Formula  Space group  Case  Theory  Remark  Result
tetragonal calcium gold gallium germanide (Ca2Au4Ga3Ge)  P-4m2  -  r²SCAN  -  N_3d(EF) of Ca in states/(eV·Ca atom) 0.35; N_5d(EF) of Au in states/(eV·Au atom) 0.11; N_4s(EF) of Ga in states/(eV·Ga atom) 0.072; N_4p(EF) of Ga in states/(eV·Ga atom) 0.51; N_4s(EF) of Ge in states/(eV·Ge atom) 0.067; N_4p(EF) of Ge in states/(eV·Ge atom) 0.32
BaPd2In4  Pnma  -  r²SCAN  -  Ba 5p orbital occupancy per atom 5.9; Ba 5p-band center vs. EF (occupied states) -13.76 eV; Pd 4d orbital occupancy per atom 9.4; Pd 4d-band center vs. EF (occupied states) -3.08 eV; In 5s orbital occupancy per atom 1.2; In 5s-band center vs. EF (occupied states) -5.45 eV
double perovskite Ba2YReO6  -  -  r²SCAN  -  bare intraband plasma frequency ħω_p 1.84 eV; lowest bulk plasmon energy 0.92 eV; width Δ(ħω) of the transparency band above the plasmon 2.52 eV; absorptance averaged over the solar spectrum in the opaque limit 83 %; visible light transmission (VLT) through a 10 nm film 96 %; mean imaginary dielectric constant ε₂ due to interband transitions at wavelengths of 800 to 2500 nm 0.13
rhombohedral lutetium bismuth selenide (LuBiSe3)  R3m  -  r2SCAN shifted to the HSE06 gap + SOC  -  n(E ⊥ c) at 589 nm 3.75; refractive index at 589 nm for light polarized along c 3.81
trigonal scandium tungsten antimonide (Sc6WSb2)  P31m  neutral scandium vacancy (VSc) (11-fold site), 27-atom supercell, referenced to the pure elements  r2SCAN+D3(BJ)-ATM  -  defect formation energy 2.77 eV
ZnFeNpO6  P-31c  -  r2SCAN+U  -  Curie-Weiss temperature θCW -32 K
tetragonal Cu4Zn2Al intermetallic  I4/mmm  -  HSE  -  computed bandgap 0.00 eV
Ag2GaAlSe4  I-4  N on Se's site, in the growth that favours it most  r2SCAN+rVV10 with HSE06 band edges  further charges may be stable  defect formation energy at mid-gap 2.44 eV
(013)-oriented orthorhombic DySBr surface  Pmmn  top layer Br, then half a plane of S, Dy and Br, from the bulk band edges  r2SCAN+rVV10  4f levels left out  CBM depth below vacuum 3.95 eV
CeOs4B4  P42/n  (100) surface, ending in B over B and Os  r²SCAN  -  E_surf 2.66 J m-2
monoclinic erbium osmium bromide (Er4OsBr4)  C2/c  -  r2SCAN+rVV10  -  CBM effective mass 2.80 m0
orthorhombic sodium copper hydride (Na2CuH3)  Cmce  native hydrogen interstitial (H_i), in equilibrium with the host's decomposition products  r2SCAN with HSE06 band edges  -  defect formation energy at mid-gap 1.43 eV
tetragonal strontium gold indium germanide (Sr2Au3InGe4)  P-4m2  (001) facet, top layer Sr, then Au and, on the other side, top layer Ge, then AuIn  r²SCAN  -  average surface energy 1.10 J m-2; tensile surface stress averaged over both faces and all in-plane directions 0.2 N/m
MnNbCl6  C2/c  -  r2SCAN+U+rVV10  -  effective hole mass mh parallel to [10−1] 3.4 m0; mh* along b 10 m0; hole effective mass at 29° from the normal to the bc plane 38 m0
Cs4Ni3O6  P-1  -  r2SCAN+U  -  conduction-band density-of-states effective mass 9.8 m0; effective DOS Nc (T = 300 K) 7.8e+20 per cm³; energy distance to the next-lowest conduction band with the same spin orientation 0.06 eV; separation between Ec↑ and Ec↓ 0.44 eV; effective hole mass 5.3 m0; hole density-of-states effective mass 4.6 m0
Ag3SbF12  P-1  -  PBEsol+U  -  εs 6.6
tetragonal titanium telluride (Ti5Te4)  I4/m  at a temperature of 600 K  r²SCAN  These force constants put the top of the spectrum at 262 cm⁻¹, where frozen waves give 276, so the fit is doubtful  100 × F_cubic/F_harmonic at classical thermal displacements 27; % of heat-carrying phonon scattering from 4ph processes 10; off-diagonal contribution to lattice thermal conductivity in percent 12
rhombohedral niobium vanadium carbide (NbV2C2)  R-3m  -  r²SCAN  -  atomic volume 11.1 Å³/atom
orthorhombic CaAu intermetallic  Cmcm  -  r²SCAN  -  ρa(300 K) 22 μΩ-cm; electrical resistivity along the b axis at 300 K 19 μΩ-cm; resistivity ρc at T = 300 K 10 μΩ-cm
SrGeO3  Pm-3m  -  Boltzmann equation in the hybrid HSE06  -  max-to-min anisotropy ratio of the phonon thermal conductivity at 300 K from HSE06 BTE calculations 1.00; HSE06 Boltzmann-transport lattice thermal conductivity κl along the poorest-conducting direction at 300 K 8.69 W m-1 K-1; HSE06 average phonon linewidth-to-frequency ratio at 300 K 3.3 %; mean phonon thermal conductivity at 300 K from Boltzmann transport with the HSE06 hybrid functional 8.69 W m-1 K-1
orthorhombic sodium cadmium chloride (Na2CdCl4)  Pbam  -  r²SCAN  -  maximum phonon wavenumber 257 cm^-1; maximum longitudinal phonon frequency at the Gamma point 257 cm^-1; DOS-weighted average phonon frequency ωav 139 cm^-1; Debye temperature θD from the average phonon frequency 267 K; widest phononic band gap 0 cm^-1; zero-point vibrational energy 25.9 meV atom⁻¹
orthorhombic Sr2Rh3 intermetallic  Cmce  -  r²SCAN  -  ΔEf -0.26 eV atom⁻¹
cubic HfOSe  P2_13  electrons  HSE06 + SOC  -  maximum power factor divided by relaxation time at 300 K with a Seebeck coefficient magnitude of at least 100 μV/K 16 ×10¹⁰ W/(m K² s)
orthorhombic Tl2Ta2SiBAsO12  P2_12_12_1  -  r²SCAN  -  crystallographic density Dx 7.00 g/cc; formation energy with respect to competing phases 15 meV atom⁻¹; atomisation energy per atom 5.95 eV atom⁻¹